We ran PBE+D3(BJ) on Sn2S3Se (Pmc21) and found that its unit cell volume (12 atoms) is 280.1 Å³ and its volume per atom is 23.34 Å³.

We ran r2SCAN meta-GGA on Cs2HgCl4 (I4/mmm) and found that its unit cell volume (14 atoms) is 492.5 Å³.

We ran r2SCAN+U on lithium chromium oxide (Li2CrO3) (C2/c, No. 15) and found that its unit cell volume is 195.6 Å³ and its number of formula units Z is 4.

When the Pt-Cu-Ga compound Pt2CuGa (Cmmm, No. 65) is calculated with r2SCAN meta-GGA, the unit cell volume (8 atoms) is 111.8 Å³.

We ran vdW-DF3-opt1 on ordered Mg0.75Hg0.25O (P-43m, No. 215) and found that its unit cell volume is 105.3 Å³ and its number of atoms in the cell is 8.

When Al1 F6 Sb1 (R-3, No. 148) is calculated with vdW-DF3-opt1, the unit cell volume (hexagonal axes) is 313.2 Å³, the number of atoms in the cell is 24 and the volume per atom is 13.05 Å³.

When MgNiZn (Cmcm) is calculated with r2SCAN meta-GGA, the unit cell volume is 165.1 Å³ and the number of formula units Z is 4.

When zirconium nickel germanide (ZrNiGe2) (P4/nmm, No. 129) is calculated with r2SCAN meta-GGA, the unit cell volume is 129.2 Å³, the number of atoms in the cell is 8 and the volume per atom is 16.15 Å³.

We ran DFT (PBE) on the Re-Ir compound ReIr2 (I4/mmm, No. 139) and found that its unit cell volume is 87.66 Å³ and its number of formula units Z is 2.

We ran HSE06 hybrid DFT on La2 Sb2 Si1 Sn3 (Fmmm, No. 69) and found that its unit cell volume is 845.9 Å³ and its number of atoms in the cell is 32.

We ran r2SCAN meta-GGA on H1 Si1 Y1 (I41/amd, No. 141) and found that its unit cell volume (Z = 8) is 360.2 Å³.

When cadmium tin tungsten oxide (CdSnWO6) (P42nm, No. 102) is calculated with HSE06 hybrid DFT, the unit cell volume is 222.3 Å³ and the number of formula units Z is 2.

We ran r2SCAN meta-GGA on P1 Si31 (I-43m, No. 217) and found that its unit cell volume (64 atoms) is 1280 Å³.

We ran r2SCAN meta-GGA on cadmium nickel chromium sulfide (Cd3NiCr8S16) (P63mc, No. 186) and found that its unit cell volume (56 atoms) is 1049 Å³ and its volume per atom is 18.73 Å³.

We ran HSE06 hybrid DFT on ordered W0.5Mo2.5Nb (I4/mmm, No. 139) and found that its unit cell volume is 255.3 Å³ and its number of atoms in the cell is 16.

When the Ni-Al compound Ni5Al3 (Cmmm, No. 65) is calculated with DFT-LDA, the unit cell volume is 176.0 Å³, the number of formula units Z is 2 and the volume per atom is 11.00 Å³.